Calculations on orthorhombic intermetallic LaMgCu10 (No. 47) with DFT (r2SCAN) yield a mean atoms-in-molecules (AIM) charge on La of 1.48 e, a mean atoms-in-molecules (AIM) charge on Mg of 1.59 e and a mean atoms-in-molecules (AIM) charge on Cu of -0.31 e.

Calculations on Ti4PtIn (C2/m) with DFT (r2SCAN) yield a mean atoms-in-molecules (AIM) charge on Ti of 0.73 e, a mean atoms-in-molecules (AIM) charge on Pt of -1.99 e and a mean atoms-in-molecules (AIM) charge on In of -0.94 e.

With DFT (r2SCAN), we obtain for hexagonal intermetallic SmGa2 (No. 191) a mean atoms-in-molecules (AIM) charge on Sm of 1.49 e and a mean atoms-in-molecules (AIM) charge on Ga of -0.75 e.

Calculations on Hf2Cu2Ga (P4/mbm) with DFT (r2SCAN) yield a mean atoms-in-molecules (AIM) charge on Hf of 1.50 e, a mean atoms-in-molecules (AIM) charge on Cu of -1.21 e and a mean atoms-in-molecules (AIM) charge on Ga of -0.60 e.